GGA-PBEsol gives face-centered cubic Pd a volume of the conventional unit cell (4 atoms) of 58.34 Å³.
r²SCAN predicts that SiGeN2O [P21] has a volume of the conventional unit cell of 128.0 Å³, a number of formula units Z of 2 and a volume per atom of 12.80 Å³.